When the (112) surface plane of tetragonal Ni6AlSi in P4/mmm, no. 123 is calculated with r²SCAN, the H2O adsorption energy (r2SCAN) is -0.41 eV, the NH3 adsorption energy (r2SCAN) is -0.89 eV and the r2SCAN adsorption energy difference (H2O minus NH3) is 0.484 eV. When the (111) surface of beta-WB in Cmcm (slab: large) is calculated with r²SCAN, the H2O adsorption energy (r2SCAN) is -0.82 eV and the r2SCAN adsorption energy difference (H2O minus NH3) is 0.49 eV.